With DFT-r2SCAN, we obtain for TaMoIr2 [P4/mmm, No. 123] an interband imaginary permittivity ε″ at 0.5 eV of 27, an interband imaginary permittivity ε″ at 0.75 eV of 23, an interband imaginary permittivity ε″ at 1 eV of 21, an interband imaginary permittivity ε″ at 1.25 eV of 22, an interband imaginary permittivity ε″ at 1.5 eV of 19 and an interband imaginary permittivity ε″ at 2 eV of 25.

Calculations on niobium gallium carbide MAX phase [P63/mmc, No. 194] with DFT-PBEsol yield an ab-plane electron-phonon resistivity at 300 K of 16.74 μΩ cm, a phonon contribution to the c-axis resistivity at 300 K of 41.16 μΩ cm, a λ of 0.384 and a mean free path of electrons at 300 K of 6.621 nm.

With DFT-r2SCAN, we obtain for SrZrTiIr2 [I-4m2, No. 119] (remark: metallic, and in good metals electrons carry most of the heat) a ratio of bulk modulus to shear modulus of 4.26, a longitudinal sound velocity of 4.12 km/s, a transverse elastic wave velocity vt of 1.74 km/s, an average acoustic velocity of 1.97 km/s, a Debye temperature TD of 210 K and a minimum lattice thermal conductivity κ_min of 0.54 W/(m K).

Calculations on Co_Ir in IrB (iridium monoboride) [Cmcm, No. 63] (substitution level 1/16) with DFT-PBEsol yield an electronic DOS in a window of about ±0.4 eV centered on the Fermi energy of 0.148 states/eV per atom.

Calculations on Ba2FeNbO6 (barium iron niobate) [Fm-3m, No. 225] with r²SCAN+U yield an energy above the convex hull of 0.0 meV/atom and a density of 6.44 g/cm3.

Calculations on C on O's site next to Zr on In's site in bixbyite In2O3 [Ia-3] with PBE0 (remark: C_O–Zr_In(+2) has rearranged away from the named sites) yield a metastable (3+/2+) triple donor level above the valence band of 2.29 eV and a metastable (2+/1+) double donor level above the valence band of 2.91 eV.

With r²SCAN+SOC, we obtain for Hf6NiGe2 [P-62m, No. 189] (uniaxial [0001] strain of -1%) a V/N of 18.8 Å³ per atom.

With DFT-PBEsol, we obtain for In2Ga3Al2Sb7 [R3m] a B0 of 49 GPa.

With DFT-HSE06, we obtain for Be3Al2SiS8 [P-4] a theoretical bandgap energy of 3.69 eV.

Calculations on N vacancy in Li3AlN2 [Ia-3] (site 8a at 0 0 0) with DD-RSH-CAM yield a (0/1-) acceptor level above the valence band of 5.14 eV and a (0/1-) acceptor level below the conduction band of 0.02 eV.

With PET-MAD-S 1.6 (machine-learned potential), we obtain for Pb2Cd2S3Se [R-3m, No. 166] (applied [1-100]–[0001] shear of +1.2%) an E_strain of 0.387 meV/atom and a shear stress σs of 0.417 GPa.

Calculations on Sr2Pd3O8 [R-3m, No. 166] with r²SCAN + spin-orbit coupling (remark: The undoped crystal's own electrons and holes change the coefficient by 10 μV/K or more up to 10¹⁸ per cm³ at 600 K and up to 10¹⁹ at 900 K, and the second set's often at heavier doping and lower temperature too. Those values, of which some even have their sign reversed, hang on the gap, and on giving electrons and holes the same relaxation time. r2SCAN usually makes a gap too narrow. HSE06 gives these bands a gap of 2.35 eV) yield an intrinsic Seebeck coefficient along the a axis at 600 K of -253 uV/K, an intrinsic Seebeck coefficient along the a axis at 900 K of -184 uV/K, a c-axis Seebeck coefficient αc (undoped, T = 600 K) of 29 uV/K and a c-axis Seebeck coefficient αc (undoped, T = 900 K) of -19 uV/K.

Calculations on AlN(0001) contacted by Ni3Sb with DFT-r2SCAN yield an areal energy density of the interface of 1.93 J m-2.

With DFT-r2SCAN, we obtain for Sr2Mn3Sb2O2 [I4/mmm, No. 139] (at 600 kelvin) (remark: metallic, and in good metals electrons carry most of the heat; the lattice part leaves out scattering by electrons, so may be too high) a lattice thermal conductivity (κl) along [100] of 1.8 W/(m K), a LTC along the b-axis of 1.8 W/(m K) and a κ_lat (c axis) of 0.96 W/(m K).

Calculations on a-Hf0.51Zr0.4Sr0.09O1.91 with r²SCAN+rVV10 (remark: a learned potential made the glass) yield a ⟨Z*⟩ of Hf of 4.94 e, a ⟨Z*⟩ of O of -2.51 e, a ⟨Z*⟩ of Sr of 2.66 e and a ⟨Z*⟩ of Zr of 5.06 e.

Calculations on Li4Co3Ti3Sn2O16 [Cm, No. 8] with r²SCAN+U yield a total spin magnetic moment with spin-orbit coupling of 1.01 μB per formula unit.

Calculations on Cs4BaSr3Bi4 [I-42m] (-0.8% biaxial strain in the (001) plane) with GLLB-SC yield a theoretical lowest direct band-gap energy E_dir of 2.216 eV.

Calculations on TaAs (tantalum arsenide) [P-62m, No. 189] with DFT-PBEsol yield a V/N of 19.5 Å³ per atom.

With DFT-r2SCAN, we obtain for Zn5Ga2Al12 [Immm, No. 71] a plasma energy ħω_p of 8.71 eV, an rms Fermi velocity ⟨v_F²⟩^(1/2) of 11.6 ×10⁵ m/s, a ρ0λ product of 7.99 ×10⁻¹⁶ Ω m², a minimum plasma frequency of 8.35 eV, a largest principal value of ωp of 9.20 eV and a ρ × λ (best axis) of 7.36 ×10⁻¹⁶ Ω m².

Calculations on Ba3Ga2Al3 [Cmcm] with DFT-r2SCAN yield a per-atom electron population of the occupied Ba(5p) states of 5.9, a centre of gravity of the occupied Ba 5p states with respect to the Fermi energy of -13.97 eV, a per-atom electron population of the occupied Ga(4s) states of 1.2, a centre of gravity of the occupied Ga 4s states with respect to the Fermi energy of -6.38 eV, a per-atom electron population of the occupied Ga(4p) states of 2.8 and a centre of gravity of the occupied Ga 4p states with respect to the Fermi energy of -2.35 eV.

With DFT-r2SCAN, we obtain for half-Heusler TaFeSb an E_f of -0.19 eV atom⁻¹.

Calculations on TlCdCl3 [Pnma] with DFT-HSE06 yield an optical permittivity ε_opt of 3.81, an index of refraction (n) of 1.95, a birefringence Δn of 0.017, a normal-incidence reflectivity from ε∞ of 0.104 and an electronic polarizability of 14.9 Å³ per formula unit.

With DFT-r2SCAN, we obtain for a Lu2MgS4(001) slab [Pnma, No. 62] a surface energy γ of 0.83 J m-2.

With r²SCAN+U, we obtain for Na2Cu3Ge4O12 [P-1, No. 2] an opposite-spin valence band edge below the VBM of 0.24 eV and an onset of opposite-spin states above the bottom of the conduction band of 0.07 eV.